Computed values

CsKPt in P63/mmc was studied in r²SCAN+rVV10, where its G equals 11 GPa and its Young modulus equals 28 GPa.